formula  symmetry  method  heat of formation [eV per atom]
orthorhombic K2PbSnS4  Pmn2_1  r²SCAN+rVV10  -0.9
rhombohedral Zn2AlBiO6  R3  r²SCAN  -1.8